First-principles data

The selenium self-interstitial in Cd3SeS2 (Fdd2) was studied in r2SCAN+rVV10 with HSE06 band edges, where its unpaired electrons (charge +2) equals 0.00, its unpaired electrons (charge +1) equals 1 and its unpaired electrons (charge 0) equals 0.00.